Calculated properties

formula, space group, system, functional, remark, result
Au1 Cl7 Se1, P21/c, -, r²SCAN+rVV10, -, principal EFG component Vzz at the Se site -17.0 ×10²¹ V/m²; selenium electric field gradient (EFG) asymmetry parameter 0.12
Cl6 Hf1 Hg1, R-3, uniaxially strained by +3% along [0001], HSE06, -, computed minimum direct energy gap 3.334 eV
Co8 Nb1 Sc3, R3m, -, r²SCAN, -, mean Bader atomic volume of scandium 10.4 Å³; mean Bader atomic volume of niobium 15.4 Å³; mean Bader atomic volume of cobalt 14.3 Å³
silicon magnesium yttrium aluminum oxynitride glass (Si0.62Mg0.17Y0.11Al0.1O0.593N0.755), -, -, r²SCAN with HSE06's shift, a learned potential made the glass, computed optical band gap Eg from the Tauc plot 4.89 eV; refractive index n at λ = 633 nm 1.878